DFT results

Te$_{2}$SO$_{7}$ (Pmn2$_{1}$) / r2SCAN+rVV10 / lattice vibrational free energy at 50 K: 80 meV per atom / lattice vibrational free energy at 100 K: 77 meV per atom / lattice vibrational free energy at 200 K: 67 meV per atom / lattice vibrational free energy at 298 K: 50 meV per atom / lattice vibrational free energy at 600 K: -37 meV per atom / lattice vibrational free energy at 1000 K: -204 meV per atom